First-principles data

In2Ta3Cl9 in C2/m; r2SCAN+rVV10; bulk over shear modulus: 2.74; longitudinal sound speed: 2.43 km/s; transverse sound speed: 1.20 km/s; mean sound speed: 1.35 km/s; Debye temperature: 138 K; minimum lattice thermal conductivity: 0.32 W/(m K)
Ag3Te in P6_3/mmc, (0001) facet, film 4.7 angstroms in thickness; r2SCAN+SOC (remark: doubtful: the gap is so narrow that the bands may be crossed or inverted); calculated band gap: 0.14 eV
Hf5Ru6Sb in Immm, Sb-121 Moessbauer spectrometry; DFT (r2SCAN); isomer shift against InSb (Sb): 3.38 mm/s; quadrupole coupling (Sb): -0.96 mm/s; field gradient Vzz (Sb): 2.19 ×10²¹ V/m²; field gradient's asymmetry (Sb): 0.16
HfZrGe2O8 in P-42m; DFT-PBEsol (remark: doubtful); mean electronic relative permittivity: 5.977; long-wavelength refractive index (mean over directions): 2.445
BaCu2O2 in I4_1/amd, titanium atom occupying a barium lattice site (TiBa), Ti doping level: 25%; PBEsol+DMFT; largest lasting moment of a d shell in the paramagnet: 0.000 μB; largest instantaneous moment of a d shell: 1.178 μB
Zr2CuB2 in Cmmm; DFT (r2SCAN); states at the Fermi level per eV per atom of its element (Zr 4d): 0.72; states at the Fermi level per eV per atom of its element (Cu 3d): 0.20; states at the Fermi level per eV per atom of its element (B 2p): 0.14
KBa2NpS5 in Immm; r2SCAN+rVV10; band centre from the valence band top (filled shells, Np 5f): -1.38 eV; electrons per atom (filled shells, S 3p): 4.9; band centre from the valence band top (filled shells, S 3p): -2.04 eV
Sb16S3 in R-3m; r2SCAN+rVV10; nearest neighbours (Sb–S): 2.76 Å; nearest neighbours (Sb–Sb): 2.89 Å